DFT results

compound	space group	theory	result
SrLa2Se4	Fd-3m	PET-MAD-S 1.6 (machine-learned potential)	unit cell volume (Z = 8) 2012 Å³
K$_{2}$ZrF$_{6}$	P$\bar{3}$1m	DFT-r2SCAN	cell volume V 163.4 Å³; number of formula units Z 1